Compound  Symmetry  Functional  Cell volume [Å³]  Number of formula units Z
ClISn  Pnma  rVV10  382.9  4